Ga3Al2AsN2P2 (Cm) by SG4 → cell volume V 324.6 Å³, number of formula units Z 2, volume per atom 16.23 Å³
orthorhombic SiS2 by PBEsol+D3(BJ) (remark: doubtful: it relaxed to a cell whose proportions differ from the given one's by over 8%) → cell volume V 264.2 Å³, number of atoms in the cell 12
SrMg2As2 (I4/mmm) by GGA-PBEsol → cell volume V (10 atoms) 237.7 Å³
AlS (Pnnm) by GGA-PBEsol → cell volume V (8 atoms) 181.0 Å³, volume per atom 22.62 Å³